Simulation summary

Compound  Symmetry  Functional  Result
Na2Zn3(SeO3)4  C2/c  r²SCAN  E_hull 0.0 meV per atom; cohesive energy Ec 3.73 eV per atom; mass per unit volume 4.18 g cm⁻³
Fr2LiPS4  Fddd  r2SCAN+rVV10  E_hull 0.0 meV per atom; mass per unit volume 4.18 g cm⁻³; ΔHf (incl. SOC) -1.162 eV per atom